First-principles data

- C22H8F8 [P-1], vacancy on the H sublattice, Wyckoff site 2i, x = 0.52, y = 0.44, z = 0.86: r2SCAN+rVV10 with HSE06 band edges number of unpaired electrons per defect of charge 0 1, number of unpaired electrons per defect of charge -1 0.00